{"formula": "Pd5Pt5Ru2", "sg": "Pmma", "case": "2 + 2 superlattice", "xc": "r2SCAN", "density of states N(E) averaged over approximately E_F ± 0.4 eV [states/eV per atom]": 1.442}
{"formula": "Al5GaAs5Se", "sg": "P1", "xc": "PBEsol", "density of states N(E) averaged over approximately E_F ± 0.4 eV [states/eV per atom]": 0.327}